Simulation summary

r2SCAN+rVV10 gives C7H6K3N3O4PbS3 [P2_1/m] a 2p-projected electron count per C site in the occupied bands of 2.3, a centre of gravity of the occupied C 2p states with respect to the top of the valence band of -4.61 eV, a 2p-projected electron count per O site in the occupied bands of 4.7, a centre of gravity of the occupied O 2p states with respect to the top of the valence band of -3.52 eV, a 2p-projected electron count per N site in the occupied bands of 3.7 and a centre of gravity of the occupied N 2p states with respect to the top of the valence band of -2.90 eV.
DFT (r2SCAN) gives SrAg3Ga3 [P2_1/m] a 4d-projected electron count per Ag site in the occupied bands of 9.8, a centre of gravity of the occupied Ag 4d states with respect to the Fermi energy of -5.10 eV, a 4s-projected electron count per Ga site in the occupied bands of 1.3, a centre of gravity of the occupied Ga 4s states with respect to the Fermi energy of -6.25 eV, a 4p-projected electron count per Ga site in the occupied bands of 2.5 and a centre of gravity of the occupied Ga 4p states with respect to the Fermi energy of -2.89 eV.